Ge3As2 [C2/m]; r2SCAN meta-GGA; volume of the unit cell: 499.2 Å³; number of formula units Z: 4
AuCu [I41/amd]; r2SCAN meta-GGA; unit cell volume (8 atoms): 117.1 Å³
Heusler VMn2Al [Fm-3m]; SevenNet-l3i5 (machine-learned potential); unit cell volume: 196.5 Å³; number of atoms in the cell: 16
hcp Sc [P63/mmc]; r2SCAN+rVV10; cell volume (2 atoms): 49.46 Å³
spinel Co2NiS4; r2SCAN meta-GGA; cell volume (56 atoms): 804.2 Å³; volume per atom: 14.36 Å³
N11Si6Y3 [P4bm]; DFT (PBEsol); unit cell volume: 474.1 Å³; number of formula units Z: 2
Heusler Co2FeGe [Fm-3m]; r2SCAN meta-GGA; cell volume V (16 atoms): 185.4 Å³
Ag3In8Ga [Pm-3m]; r2SCAN meta-GGA; unit cell volume: 291.6 Å³; number of atoms in the cell: 12; volume per atom: 24.30 Å³
CrCuO2 [Cmcm]; HSE06 hybrid DFT (remark: doubtful); cell volume V: 174.9 Å³; number of atoms in the cell: 16
MgO12Ta5 [C2]; r2SCAN meta-GGA; unit cell volume: 473.9 Å³; number of formula units Z: 2
SbTe2Tl [C2/c]; r2SCAN+rVV10; cell volume V: 562.1 Å³; number of formula units Z: 4
Ti4TaNbRu6 [Amm2]; PET-OMAD-S (machine-learned potential); unit cell volume (24 atoms): 350.6 Å³
LaYN2 [P4/mmm]; DFT (PBE); volume of the unit cell (Z = 1): 67.22 Å³
Cr4CuPdS8 [F-43m]; r2SCAN meta-GGA; cell volume V (Z = 4): 973.8 Å³
Ga3Ni12Rh [P4/mmm]; r2SCAN meta-GGA; volume of the conventional unit cell: 179.0 Å³; number of formula units Z: 1
Cr3NPt [P-4m2]; r2SCAN+rVV10; volume of the conventional unit cell (5 atoms): 61.10 Å³; volume per atom: 12.22 Å³